r2SCAN with HSE06 band edges run on fluoborite (Mg3BO3F3), F vacancy defect (Vac_F) finished: charge-state transition level (+/0) referenced to the VBM = 5.11 eV, charge-state transition level (+/0) under the CBM = 2.48 eV, charge-state transition level (0/−) referenced to the VBM = 6.55 eV, charge-state transition level (0/−) under the CBM = 1.04 eV